Simulation summary

r²SCAN+rVV10 predicts that monoclinic Ba(IO₃)₂ (barium iodate) (No. 15) has a unit cell volume of 643.3 Å³, a number of atoms in the cell of 36 and a volume per atom of 17.87 Å³. TPSSh predicts that cubic Hf1 K2 O6 W1 (No. 225) has a unit cell volume of 520.7 Å³ and a number of atoms in the cell of 40. r2SCAN predicts that tetragonal Co1 Fe4 Ga4 (No. 139) has a volume of the unit cell (18 atoms) of 232.4 Å³. r²SCAN+SOC gives Sc2TaC2 (C2/c) a volume of the conventional unit cell (20 atoms) of 290.9 Å³ and a volume per atom of 14.55 Å³. PET-OMAD-S (machine-learned potential) gives trigonal As1 In2 P1 (No. 156) a cell volume V of 107.2 Å³ and a number of formula units Z of 1. r²SCAN+U predicts that orthorhombic Ag1 Ca1 Co1 F6 (No. 47) has a unit cell volume (9 atoms) of 140.7 Å³ and a volume per atom of 15.63 Å³. r2SCAN predicts that monoclinic Cd1 Ge1 Na2 Se3 Te1 (No. 8) has a unit cell volume of 453.3 Å³, a number of formula units Z of 2 and a volume per atom of 28.33 Å³. PW91 gives zincblende SnGe a cell volume V of 243.7 Å³, a number of atoms in the cell of 8 and a volume per atom of 30.46 Å³. PBE gives cubic In3 Pd4 Tb1 (No. 229) a conventional cell volume of 304.5 Å³ and a number of atoms in the cell of 16. PET-OMat-S (machine-learned potential) gives tetragonal Ag4 Sc1 (No. 87) a conventional cell volume (10 atoms) of 182.2 Å³. PBEsol gives Ta3Cr (Fm-3m) a volume of the unit cell (Z = 4) of 256.3 Å³. r2SCAN gives tetragonal Ca4 S5 Sc1 (No. 139) a unit cell volume of 436.6 Å³, a number of atoms in the cell of 20 and a volume per atom of 21.83 Å³.